DFT results

r2SCAN meta-GGA predicts that BiGaHfO5 in C2/c, monoclinic has an average Bi Bader charge of 2.02 e, an average Ga Bader charge of 1.93 e, an average Hf Bader charge of 2.73 e and an average O Bader charge of -1.34 e. r2SCAN meta-GGA gives VW2B4 in Immm, orthorhombic a ħω_p (intraband, unscreened) of 4.88 eV, a minimum unscreened plasma energy over polarizations of 4.24 eV, a plasmonic figure of merit −ε′/ε″ at 633 nm of 0.47, an absorptance averaged over the solar spectrum in the opaque limit of 34 %, a visible light transmittance of a 10 nm film of 24 % and a hyperbolic window width of 0.00 eV. r2SCAN meta-GGA gives IrZnGe in P4/nmm, tetragonal a CIELAB lightness of 72, a color coordinate a* of -2, a CIELAB b* of 5 and a CIE 1976 a,b chroma of 6. Boltzmann equation in the hybrid HSE06, with W's mass set to 96 gives ordered W0.5Mo0.5O2 in P-1, triclinic (temperature: 300, mass of: W, mass: 96.0) a mean relative phonon linewidth at 300 K (BTE, HSE06, one element's mass changed) of 0.74 %, a coherence fraction κ_C/κ_L at 300 K (HSE06 phonon BTE, one element's mass changed) of 0.94 %, a Γ_4ph/Γ_total of heat-carrying modes (300 K, BTE, HSE06, modified mass for one element) of 2.1 % and a κ_L-weighted median phonon MFP at 300 K (HSE06 BTE, one element's atomic mass modified) of 75.7 nm. r2SCAN+rVV10 predicts that POF3 in P-3m1, trigonal has a calculated VBM–CBM gap of 7.0 eV. r2SCAN meta-GGA gives SrCaLaBiO6 in Pc a largest electro-optic tensor element r_ij of 3.97 pm/V, a largest EO figure of merit n³r of 34.2 pm/V and a max. EO figure of merit n³r/ε_r (ε_r parallel to the field) of 1.63 pm/V. r2SCAN+rVV10 shifted to the HSE06 gap gives CsAgPb2Cl6 in P1, triclinic a RI at 589 nm (vibration direction 31° from b) of 2.00, a refractive index at 589 nm in a direction 22° from the a axis of 2.04 and a n (λ = 589 nm, E at 37° to c) of 2.06. HSE06 hybrid DFT gives L21 ScCu2In (+2% biaxial strain in the (001) plane) a D(E) averaged from about 0.2 eV below to about 0.2 eV above E_F of 0.288 states/eV per atom, an average band velocity magnitude at E_F of 7.310 10⁵ m/s, an elastic strain energy of 4.915 meV atom⁻¹ and an average in-plane normal stress (+ tensile, − compressive) of 2.272 GPa.